Simulation summary

## PbTm2S4 (space group Pnma)
HSE06 results
cell volume V (28 atoms): 667.0 Å³
volume per atom: 23.82 Å³

## MgCdGe2O6 (space group C2/c)
r2SCAN results
unit-cell volume: 480.0 Å³
number of formula units Z: 4

## In2GeTeSe (space group P3m1)
r2SCAN+rVV10 results
conventional cell volume: 306.4 Å³
number of formula units Z: 2

## Ga3AlPAs3 (space group Pmm2)
PET-MAD-S 1.6 (machine-learned potential) results
conventional cell volume: 177.7 Å³
number of formula units Z: 1